Calculated properties

| Compound | Symmetry | Theory | Calculated band gap Eg [eV] |
|---|---|---|---|
| TlSc5Te8 | C2/m | HSE06 | 1.0 |
| CdZnAl4O8 | F-43m | WC | 3.2 |